| formula | space group | functional | result |
|---|---|---|---|
| tetragonal LuIn$_{2}$Al | #123 | rVV10 | cell volume 91.23 Å³; number of atoms in the cell 4; volume per atom 22.81 Å³ |
| hexagonal K$_{5}$AgSe$_{3}$ | #189 | DFT-PBEsol | unit-cell volume (9 atoms) 321.1 Å³ |
| alpha-gallium mononitride | - | DFT (LDA) | unit-cell volume (Z = 2) 44.69 Å³ |
| GeMoO4 | Cc | DFT-r2SCAN | volume of the conventional unit cell (Z = 8) 489.1 Å³ |
| orthorhombic CdHgSTe | #25 | GAM | unit cell volume 262.8 Å³; number of atoms in the cell 8; volume per atom 32.86 Å³ |
| cubic Sr$_{2}$ZrTaO$_{6}$ | #225 | DFT-r2SCAN | volume of the conventional unit cell (40 atoms) 547.1 Å³ |
| Ge4SSe2Te | I-4m2 | PET-MAD-S 1.6 (machine-learned potential) | volume of the conventional unit cell 368.4 Å³; number of formula units Z 2 |
| zircon-type thulium orthovanadate | - | DFT-r2SCAN | unit cell volume (24 atoms) 306.5 Å³ |
| triclinic CoRuF$_{6}$ | #1 | r2SCAN+U | cell volume V (8 atoms) 96.40 Å³ |
| tetragonal Sc$_{4}$AgZn | #123 | MACE-MPA-0 (machine-learned potential) | unit-cell volume (Z = 1) 129.7 Å³ |
| tetragonal SrBaZr$_{2}$O$_{6}$ | #121 | WC | unit-cell volume 284.8 Å³; number of atoms in the cell 20; volume per atom 14.24 Å³ |
| tetragonal Ba$_{2}$SrTi$_{2}$O$_{7}$ | #107 | r2SCAN+rVV10 | volume of the unit cell (Z = 2) 328.1 Å³ |